{"compound": "Co2MgSi", "space_group": "P4/mmm, no. 123", "method": "r2SCAN", "remark": "metallic, and in good metals electrons carry most of the heat", "ratio of bulk to shear moduli (K/G)": 1.42, "v_l [km s⁻¹]": 6.76, "speed of sound (transverse waves) [km s⁻¹]": 4.07, "mean sound velocity v_m [km s⁻¹]": 4.50, "θ_D [K]": 590, "theoretical minimum κ_L [W m⁻¹ K⁻¹]": 1.6}
{"compound": "AgSb4Sn5", "space_group": "Fmmm, no. 69", "system": "indium-on-tin substitution (next to 1 Ag and 5 Sb), 1 in 15", "method": "r2SCAN", "D(E) averaged from about 0.4 eV below to about 0.4 eV above E_F [states/eV per atom]": 0.451}
{"compound": "YbCu2Ge2", "space_group": "I4/mmm", "method": "r2SCAN", "nearest-neighbour Cu–Ge distance [Å]": 2.42, "nearest-neighbour Yb–Ge distance [Å]": 3.11}
{"compound": "AuCa3Si3", "space_group": "C2/m, no. 12", "method": "r2SCAN", "formation energy [eV atom⁻¹]": -0.67}
{"compound": "MgO5Te2 (1 1 0)", "space_group": "Pbcn, no. 60", "system": "O termination above Mg", "method": "r2SCAN", "theoretical surface bandgap E_g [eV]": 2.74}
{"compound": "AcBr2I", "space_group": "Cmcm", "method": "r2SCAN", "V/N [Å³/atom]": 34.9}
{"compound": "Sr4TeSe3", "space_group": "I4/mmm", "method": "MS0", "electron band mass [m₀]": 0.39}
{"compound": "Co16NbTi", "space_group": "C2/m, no. 12", "method": "r2SCAN", "remark": "doubtful", "D(E) averaged from about 0.4 eV below to about 0.4 eV above E_F [states/eV per atom]": 0.857, "spin polarization near the Fermi level [%]": -61.70, "largest single-site spin moment (m_max) [μB]": 1.717, "mixing energy relative to TiCo8 and NbCo8 in the I4/mmm structure [meV/atom]": -0.606}